Simulation summary

Mg₂HgS₃ (magnesium mercury sulfide) (space group Fdd2), Fe incorporated on the Mg sublattice (Fe_Mg), site 8a at 0 0 0, in the growth that favours it most by r2SCAN with HSE06 band edges -> formation energy with Fermi level in mid gap 0.09 eV
Pd6AgSn (space group P4/mmm) by r2SCAN -> field gradient Vzz (Ag) 1.24 ×10²¹ V/m², field gradient's asymmetry (Ag) 0.00, field gradient Vzz (Sn) -3.49 ×10²¹ V/m², field gradient's asymmetry (Sn) 0.00
Ca2Cu4ZnGe3 (space group P-4m2) by r2SCAN -> formation energy -0.4 eV per atom
KNaBeCl₄ (potassium sodium beryllium chloride) (space group P2₁/m) by r2SCAN+rVV10 -> mean Bader basin volume (K) 21.0 Å³, mean Bader basin volume (Na) 9.5 Å³, mean Bader basin volume (Be) 1.8 Å³, mean Bader basin volume (Cl) 32.7 Å³
CsSrSbBr₆(112̄0) surface (space group P312), 15.2 Å film by vdW-DF2 (remark: doubtful: it includes the strain energy of another functional's geometry) -> surface energy 0.2 J/m²
ScAgAl2 (space group Pnma) by r2SCAN -> interband ε2 (3 eV) 14, interband ε2 (5 eV) 9.3
Rb2TiCl2F4 (space group C2/m) by r2SCAN -> electrons per atom (filled shells, Rb 4p) 6.0, band centre from the valence band top (filled shells, Rb 4p) -7.84 eV, electrons per atom (filled shells, Ti 3d) 1.9, band centre from the valence band top (filled shells, Ti 3d) -3.16 eV, electrons per atom (filled shells, Cl 3p) 5.6, band centre from the valence band top (filled shells, Cl 3p) -0.62 eV
Au2Zn2Sb (space group I4/mmm) by r2SCAN -> permittivity at 633 nm (ε1) -12, permittivity at 633 nm (ε2) 25
Si₅O(PO₄)₆ (space group R3̄), F incorporated on the O sublattice (F_O), site 18f at 0.06 0.21 0.96 by HSE06 -> transition level above valence band (+1/-1) 4.83 eV, transition level below conduction band (+1/-1) 3.01 eV
La₅S₇ (lanthanum sulfide) (space group C2/m) by r2SCAN, from the optical spectrum -> plasma energy of the free electrons 1.83 eV
AgHgPS₄ (space group Pc) by r2SCAN -> largest shear thickness coupling k2 6.9 %, largest clamped film e31f 0.52 C/m², largest harvesting figure 2.3 GPa
MnP-type PtGe, wavelength: 1064, thickness: 10 by r2SCAN, from the optical spectrum -> plasma energy of the free electrons 4.56 eV